Calculated properties

We ran DFT (PBEsol) on Mn₈Co₁₀NiPd [I4/mmm] (under 5 GPa) and found that its magnetic moment is 1.66 μB/atom.

We ran DFT (r2SCAN) on a (0001)-oriented surface of Hf₂MnFe₃ [R-3m] (top layer Hf, then Mn) and found that its work function is 4.01 eV.

When AgAuS4 [P2/c] (at 600 K) is calculated with DFT (r2SCAN), the frequency below which heat is carried in 100 nm grains (50%) is 31 cm-1 and the frequency below which heat is carried in 100 nm grains (90%) is 124 cm-1.

We ran DFT (r2SCAN) on FePd₄Ag [Pmmm] and found that its elastic constant (C44) is 75.2 GPa, its elastic constant (C55) is 24.6 GPa and its elastic constant (C66) is 82.4 GPa.

We ran r²SCAN+U on MgCrF₄ [C2/c] (temp. 300 K) and found that its median free path (heat carriers) is 12 nm, its median speed (heat carriers) is 2.6 km/s and its median lifetime (heat carriers) is 4.5 ps.

When Zn₃In₂Te₆ [R3] is calculated with hybrid DFT (HSE06), the calculated band gap is 1.57 eV.

We ran r²SCAN+rVV10 on Cs₃AgMg₂Cl₈ [P-3m1] and found that its electron density of states mass is 0.49 m_e, its effective density of conduction states at 300 K is 8.5e+18 per cm³, its distance to the next conduction band is 1.62 eV, its hole mass is 9.0 m_e, its hole density of states mass is 21 m_e and its effective density of valence states at 300 K is 2.4e+21 per cm³.

When SnGeSe2Te2 [P1] is calculated with GW (G₀W₀@r²SCAN), the calculated band gap is 1.15 eV.

We ran hybrid DFT (HSE06) on N_O in tetragonal LaVO₄ and found that its transition level above valence band (+1/0) is 1.42 eV, its transition level below conduction band (+1/0) is 3.17 eV, its transition level above valence band (0/-1) is 2.32 eV and its transition level below conduction band (0/-1) is 2.26 eV.

When La2Au4Ga3Sb [P-4m2] is calculated with DFT (r2SCAN), the plasma frequency is 4.32 eV, the rms Fermi velocity is 6.10 ×10⁵ m/s, the resistivity times mean free path is 17.4 ×10⁻¹⁶ Ω m², the lowest plasma frequency is 3.20 eV, the highest plasma frequency is 4.78 eV and the resistivity times mean free path along best axis is 14.4 ×10⁻¹⁶ Ω m².

We ran DFT (r2SCAN) on a (131)-oriented surface of Pd₅Si₃ [Amm2] and found that its surface energy is 1.40 J/m2.

When neutral Seᵢ in La₆SnP₂Se₃ [P-1] (36 atoms per supercell) is calculated with AM05, the density of states within about 0.4 eV of the Fermi level is 0.383 states/eV per atom.

We ran EV93 on Au₂AlGaS₄ [I-4] and found that its hole mass (harmonic mean over directions) is 0.596 m_e.

We ran DFT (PBEsol) on InTiZnGa [Pmmm] and found that its lowest optical phonon at the zone centre (negative if imaginary) is 110.5 cm⁻¹, its electron-phonon coupling constant λ is 0.177 and its electrons' mean free path at 300 K is 17.01 nm.

We ran DFT (r2SCAN) on K₂HgSnTe₄ [I-42m] and found that its magnetic moment is 0.00 μB/atom.

We ran DFT (r2SCAN) on SrCuO2(O2) [P-1] and found that its hole mass (at 38° from the normal to the ac plane) is 3.6 m_e, its hole mass (at 44° from a) is 4.2 m_e and its hole mass (at 35° from c) is 8.5 m_e.

We ran r²SCAN+rVV10 on CsSrMnS₄ [P2₁/m] and found that its site moments (Mn) is 1.85 μB.

We ran DFT (r2SCAN) on NaLiTcF₆ [P-31c] and found that its electrons per atom (filled shells, Tc 4d) is 4.5, its band centre from the valence band top (filled shells, Tc 4d) is -3.25 eV, its electrons per atom (filled shells, F 2p) is 5.6 and its band centre from the valence band top (filled shells, F 2p) is -4.04 eV.

We ran r²SCAN+U on Mg₂NiO₄ [Imma] and found that its shear modulus is 70.2 GPa, its Young's modulus is 184 GPa, its Poisson ratio is 0.31, its density is 4.05 g/cm³, its hydrostatic bulk modulus is 160 GPa and its universal anisotropy index is 1.2.

We ran hybrid DFT (HSE06) on BeCdSi₂P₄ [I-42m] and found that its formation energy is -0.29 eV/atom.

We ran r²SCAN+U+rVV10 on Rb₂Fe₂Cl₇ [C2/m] and found that its electron mass (along a) is 8.3 m_e.

When ZrTi₂Ni [Cmcm] is calculated with DFT (r2SCAN), the plasma frequency is 3.00 eV, the rms Fermi velocity is 3.11 ×10⁵ m/s, the resistivity times mean free path is 18.3 ×10⁻¹⁶ Ω m², the lowest plasma frequency is 2.26 eV, the highest plasma frequency is 3.40 eV and the resistivity times mean free path along best axis is 15.4 ×10⁻¹⁶ Ω m².

We ran DFT (r2SCAN) on Na₃PtIn₃O₈ [R-3m] and found that its formation energy is -1.66 eV/atom.

We ran r²SCAN+U on In2VO5 [Pna21] (at 600 K) and found that its lattice thermal conductivity is 2.9 W/(m K), its isotopically pure lattice thermal conductivity is 2.9 W/(m K), its lattice thermal conductivity in 100 nm grains is 2.4 W/(m K), its lattice thermal diffusivity is 0.86 mm²/s, its isochoric heat capacity is 3.30 MJ/(m³ K) and its heat capacity weighted anharmonic linewidth percent of frequency is 6.5.

When AgSeCl₅ [C2/c] is calculated with r²SCAN + SOC, the valence spin splitting is 0.00 meV, the valence spin splitting coefficient α is 0.00 eV Å, the conduction spin splitting is 0.00 meV and the conduction spin splitting coefficient α is 0.00 eV Å.

We ran r²SCAN with HSE06 band edges on F_O in InGa₇O₁₂ [P-1] (atomic position 2i: 0.06, 0.27, 0.04) and found that its transition level above valence band (+1/0) is 3.90 eV and its transition level below conduction band (+1/0) is 0.03 eV.

We ran DFT (r2SCAN) on HgP2 [Pna21] (remark: signs depend on the cell's orientation) and found that its Pockels coefficient (r23) is -1.44 pm/V, its Pockels coefficient (r51) is -1.12 pm/V, its Pockels coefficient (r13) is -1.08 pm/V, its Pockels coefficient (r33) is 0.98 pm/V and its Pockels coefficient (r42) is -0.46 pm/V.

When ZnGaAlSe4 [I-4] is calculated with DFT (r2SCAN), the strongest infrared line is 334 cm-1, the strongest infrared line's intensity is 666 km/mol, the total infrared intensity is 1719 km/mol and the highest polar longitudinal frequency is 395 cm-1.

We ran DFT (r2SCAN) on Ti₄BiN [Cmcm] and found that its states at the Fermi level is 0.38 per eV per atom.

We ran DFT (r2SCAN) on Ba₅Sr₂Mg [Pmc2₁] and found that its shear modulus is 6.1 GPa, its Young's modulus is 15.1 GPa, its Poisson ratio is 0.24, its density is 3.15 g/cm³, its hydrostatic bulk modulus is 9.7 GPa and its universal anisotropy index is 0.86.

When ZnSi₆₄ [P-43m] is calculated with DFT (r2SCAN), the elastic constant (C11) is 154 GPa, the elastic constant (C12) is 64.6 GPa and the elastic constant (C44) is 70.0 GPa.

We ran DFT (r2SCAN) on Zn₂Sn [Imm2] and found that its unscreened plasma energy of free electrons is 6.63 eV, its least unscreened plasma energy over polarisations is 6.15 eV, its lowest plasmon is 12.80 eV, its plasmonic quality −ε1/ε2 at 633 nm is 0.73, its sunlight absorbed by an opaque piece is 23 % and its daylight through a 10 nm film is 12 %.